Simulation summary

With DFT-r2SCAN, we obtain for KN5 (potassium pentazolate) in Pnma, no. 62 a vibrational entropy at 50 K of 21.0 J/(mol K), a vibrational entropy at 100 K of 56.4 J/(mol K), a vibrational entropy at 200 K of 103.2 J/(mol K), a vibrational entropy at 298 K of 135.0 J/(mol K), a vibrational entropy at 600 K of 207.0 J/(mol K) and a vibrational entropy at 1000 K of 272.4 J/(mol K).